{"formula": "lithium zinc orthogermanate", "sg": "Pc, #7", "xc": "r²SCAN", "net magnetic moment μ [μ_B/atom]": 0.0}
{"formula": "MoMnC", "sg": "P21/c", "xc": "GGA-PBEsol", "net magnetic moment μ [μ_B/atom]": 0.0}
{"formula": "HfTi6N7", "sg": "R-3", "xc": "r²SCAN", "net magnetic moment μ [μ_B/atom]": 0.0}